{"formula": "Ca2ZnGe3", "sg": "Pmm2, #25", "xc": "r²SCAN", "interband ε_2 averaged over 800–2500 nm": 18}
{"formula": "orthorhombic Cr3C2(001)/orthorhombic AlInN2(100) [wurtzite (11-20)] stack", "xc": "r2SCAN+rVV10 with HSE06 band edges", "remark": "this method failed a lab check: a barrier's change between two metals on one substrate", "Schottky barrier height for electrons [eV]": 0.40, "Schottky barrier height for holes [eV]": 2.12}
{"formula": "Sc2Hf3N4", "sg": "C2/m", "case": "(101) surface", "xc": "r²SCAN", "E_surf [J m⁻²]": 1.7}
{"formula": "BaCdS2", "sg": "Pnma", "xc": "G0W0@r2SCAN", "electron energy at the onset of rapid impact ionization from G0W0 [eV]": 8.49, "calculated G0W0 quasiparticle gap used in the ionisation rate calculation [eV]": 3.18, "hot-electron lifetime 15 eV above the conduction band edge (G0W0) [fs]": 0.62}
{"formula": "Ag4ZnGa", "sg": "Pnma, #62", "case": "(100) surface", "xc": "RPBE", "work function Φ [eV]": 4.2}
{"formula": "trigonal MgO2H2(0001) deposited on SiC(111)B (F-43m)", "xc": "r2SCAN+rVV10 with HSE06 band edges", "VBM of the film relative to the substrate [eV]": -4.09, "CBM of the film relative to the substrate [eV]": 0.23}
{"formula": "yttrium molybdate", "sg": "Pba2, #32", "xc": "r²SCAN", "effective mass of electrons [mₑ]": 2.70}
{"formula": "Ti6MoFe", "sg": "Pm-3, #200", "xc": "r²SCAN", "formation energy [eV atom⁻¹]": 0.1}
{"formula": "Sc5InGe2", "sg": "I4/mcm, #140", "xc": "r²SCAN", "average volume per atom [Å3/atom]": 22}
{"formula": "non-crystalline HfSiON (21.4 at.% Hf, 13.1 at.% Si, 58.3 at.% O and 7.2 at.% N)", "xc": "r2SCAN+rVV10", "remark": "a learned potential made the glass", "density [g cm⁻³]": 6.79}
{"formula": "VZn5", "sg": "Cmmm", "xc": "r²SCAN", "B_0 [GPa]": 100}
{"formula": "In5Bi", "sg": "R32", "xc": "r²SCAN", "average Bader charge of In [e]": 0.06, "average Bader charge of Bi [e]": -0.30}
{"formula": "La7CoAu2", "sg": "C2/c, #15", "xc": "r²SCAN", "La 5d projected DOS at the Fermi level (states/eV per La atom)": 1.01, "La 4f projected DOS at the Fermi level (states/eV per La atom)": 0.12, "Co 3d projected DOS at the Fermi level (states/eV per Co atom)": 0.55, "Au 5d projected DOS at the Fermi level (states/eV per Au atom)": 0.067}
{"formula": "In2GaAlTe4", "sg": "C2", "case": "holes", "xc": "r2SCAN + SOC", "remark": "The undoped crystal's own electrons and holes change the coefficient by 10 μV/K or more up to 10¹⁹ per cm³ at 600 K and up to 10²⁰ at 900 K, and the second set's often at heavier doping and lower temperature too. Those values, of which some even have their sign reversed, hang on the gap, and on giving electrons and holes the same relaxation time. r2SCAN usually makes a gap too narrow. HSE06 gives these bands a gap of 0.70 eV", "Seebeck coefficient S at T = 900 K and doping concentration 1e+18 cm⁻³ [μV K⁻¹]": -160, "Seebeck coefficient S at T = 900 K and doping concentration 1e+19 cm⁻³ [μV K⁻¹]": -37, "Seebeck coefficient S at T = 900 K and doping concentration 1e+20 cm⁻³ [μV K⁻¹]": 271, "Seebeck coefficient S at T = 900 K and doping concentration 1e+21 cm⁻³ [μV K⁻¹]": 128}
{"formula": "CeFe9Si4", "sg": "I4/mcm", "xc": "r2SCAN + SOC", "cerium orbital moment m_orb for S ∥ c [μ_B]": -0.328, "orbital moment of Ce for a-axis magnetisation [μ_B]": -0.295}
{"formula": "TiVN2", "sg": "I41/amd, #141", "case": "double counting: fixed, bands: pbesol, kelvin: 600", "xc": "PBEsol+DMFT at 600 K with a fixed double counting, paramagnetic", "E_g (DMFT, paramagnetic) [eV]": 0.0, "DMFT mass enhancement": 1.90, "DMFT electronic specific heat coefficient per formula unit [mJ/(mol K²)]": 12.5, "maximum single-axis long-lived local moment of the paramagnetic phase from DMFT [μ_B]": 0.80, "largest instantaneous local magnetic moment along one axis from DMFT [μ_B]": 1.91}
{"formula": "Mg3MoN4", "sg": "Pmn21", "case": "-0.75% biaxial strain in the (010) plane", "xc": "r²SCAN", "average volume per atom [Å3/atom]": 13}
{"formula": "sillimanite (Al2SiO5)", "sg": "Pnma", "case": "interstitial O", "xc": "r2SCAN with HSE06 band edges", "(−1/−2) double acceptor level above the valence band [eV]": 3.51, "(−1/−2) double acceptor level below the conduction band [eV]": 3.56}
{"formula": "ordered Ni3Te1.5Se0.5", "sg": "R3, #146", "xc": "PBEsol", "B_0 [GPa]": 112}
{"formula": "V2Cd2C", "sg": "P-3m1, #164", "xc": "r²SCAN", "calculated E_gap [eV]": 0.0}
{"formula": "film of cubic Mg2Sn(111) on hexagonal LaSeF(0001)", "xc": "r2SCAN+rVV10", "work per unit area to separate the interface into two free surfaces [J m⁻²]": 0.67, "shortest nearest-neighbor distance across the interface [angstrom]": 1.93, "interfacial dipole shift [eV]": 0.49}
{"formula": "gallium(III) nitride", "case": "substitutional scandium impurity at the gallium site adjacent to a substitutional carbon impurity at the gallium site (Sc_Ga–C_Ga)", "xc": "HSE06", "E_b (positive means attraction) for (C_Ga–Sc_Ga)^{+2} from C_Ga^{+2} + Sc_Ga^{0} [eV]": 0.64, "E_b (positive means attraction) for (C_Ga–Sc_Ga)^{+1} from C_Ga^{+1} + Sc_Ga^{0} [eV]": 0.38, "E_b (positive means attraction) for (C_Ga–Sc_Ga)^{0} from C_Ga^{+1} + Sc_Ga^{0} + e⁻ [eV]": 0.45}
{"formula": "LaY2AlC", "sg": "P4/mmm", "xc": "r²SCAN", "worst-axis resistivity scaling figure of merit ρ_0 × λ [×10⁻¹⁶ Ω m²]": 108}
{"formula": "Co0.5Ru1.5MnSn", "sg": "Fm-3m", "case": "random alloy", "xc": "r²SCAN", "formation energy [eV atom⁻¹]": -0.2}